Computed values

* FeYGe₃ (I4mm): r²SCAN energy above hull 97 meV/atom, cohesive energy 4.43 eV/atom, states at Fermi level 0.41 per eV per atom, unenhanced Sommerfeld coefficient 4.80 mJ/(mol K²), density 6.79 g/cm³